hexagonal Cr1 Ir6 Mn1 [No. 187] by r2SCAN → V$_{zz}$(Cr) -0.52 ×10²¹ V/m², EFG asymmetry (Cr) 0.25, absolute value of the nuclear quadrupole coupling constant of chromium 1.87 MHz, highest nuclear quadrupole resonance frequency of chromium 0.944 MHz, V$_{zz}$(Mn) 1.06 ×10²¹ V/m²
tetragonal Ge1 La1 Mg2 Si1 [No. 107] by r2SCAN → λ at the reflectance dip 440 nm, minimum reflectance of the dip 46 %
trigonal Cu2 Ni2 P4 Sr3 [No. 164] by r2SCAN → plasma frequency 3.14 eV, Fermi-surface rms average of v$_F$ 4.79 ×10⁵ m/s, resistivity–mean free path product (ρλ) 25.5 ×10⁻¹⁶ Ω m², minimum plasma energy ħω_p 0.17 eV, Drude plasma energy (maximum over directions) 3.84 eV, figure of merit ρλ along the optimal transport axis 17.0 ×10⁻¹⁶ Ω m²
tetragonal Mo3 Ru1 V4 [No. 123] by r2SCAN → V$_{zz}$(V) 0.17 ×10²¹ V/m², EFG asymmetry (V) 0.51, absolute value of the nuclear quadrupole coupling constant of vanadium 0.218 MHz, highest nuclear quadrupole resonance frequency of vanadium 0.045 MHz, V$_{zz}$(Ru) 0.36 ×10²¹ V/m², EFG asymmetry (Ru) 0.00